YSiF<sub>7</sub> (space group No. 4)
functional: r2SCAN
remark: signs depend on the cell's orientation
electro-optic coefficient r<sub>12</sub>: -0.79 pm/V
electro-optic coefficient r<sub>32</sub>: -0.51 pm/V
electro-optic coefficient r<sub>52</sub>: -0.44 pm/V
electro-optic coefficient r<sub>61</sub>: -0.43 pm/V
electro-optic coefficient r<sub>43</sub>: -0.32 pm/V
electro-optic coefficient r<sub>63</sub>: -0.19 pm/V

BaAg<sub>2</sub>SnSe<sub>2</sub>S<sub>2</sub> (space group No. 5)
functional: r2SCAN and r2SCAN+rVV10
remark: signs depend on the cell's orientation
electro-optic coefficient r<sub>43</sub>: -4.23 pm/V
electro-optic coefficient r<sub>32</sub>: -4.16 pm/V
electro-optic coefficient r<sub>12</sub>: 3.50 pm/V
electro-optic coefficient r<sub>61</sub>: 3.32 pm/V
electro-optic coefficient r<sub>63</sub>: -1.03 pm/V
electro-optic coefficient r<sub>41</sub>: 0.93 pm/V

Ag<sub>2</sub>AlBO<sub>4</sub> (space group No. 82)
functional: r2SCAN
remark: signs depend on the cell's orientation
electro-optic coefficient r<sub>63</sub>: 3.17 pm/V
electro-optic coefficient r<sub>41</sub>: 2.12 pm/V
electro-optic coefficient r<sub>51</sub>: -0.37 pm/V
electro-optic coefficient r<sub>13</sub>: 0.08 pm/V

ordered Cd<sub>0.8</sub>Zn<sub>0.2</sub>S (space group No. 160)
functional: r2SCAN
remark: signs depend on the cell's orientation
electro-optic coefficient r<sub>33</sub>: -3.69 pm/V
electro-optic coefficient r<sub>22</sub>: 2.51 pm/V
electro-optic coefficient r<sub>51</sub>: 1.70 pm/V
electro-optic coefficient r<sub>13</sub>: 1.51 pm/V

V<sub>2</sub>O<sub>5</sub> (space group No. 43)
functional: r2SCAN
remark: signs depend on the cell's orientation
electro-optic coefficient r<sub>42</sub>: -4.83 pm/V
electro-optic coefficient r<sub>33</sub>: -4.19 pm/V
electro-optic coefficient r<sub>51</sub>: -3.81 pm/V
electro-optic coefficient r<sub>23</sub>: -1.56 pm/V
electro-optic coefficient r<sub>13</sub>: -0.98 pm/V

ordered SiSe<sub>1.5</sub>S<sub>0.5</sub> (space group No. 8)
functional: r2SCAN and r2SCAN+rVV10
remark: signs depend on the cell's orientation
electro-optic coefficient r<sub>11</sub>: 0.53 pm/V
electro-optic coefficient r<sub>51</sub>: -0.10 pm/V
electro-optic coefficient r<sub>53</sub>: -0.09 pm/V
electro-optic coefficient r<sub>13</sub>: -0.03 pm/V
electro-optic coefficient r<sub>62</sub>: 0.03 pm/V
electro-optic coefficient r<sub>42</sub>: -0.02 pm/V

AgIn<sub>5</sub>Se<sub>4</sub>S<sub>4</sub> (space group No. 111)
functional: r2SCAN and r2SCAN+rVV10
remark: signs depend on the cell's orientation
electro-optic coefficient r<sub>41</sub>: -4.37 pm/V
electro-optic coefficient r<sub>63</sub>: -4.29 pm/V

sinoite (Si<sub>2</sub>ON<sub>2</sub>)
functional: r2SCAN
remark: signs depend on the cell's orientation
electro-optic coefficient r<sub>23</sub>: -0.54 pm/V
electro-optic coefficient r<sub>51</sub>: -0.15 pm/V
electro-optic coefficient r<sub>13</sub>: -0.08 pm/V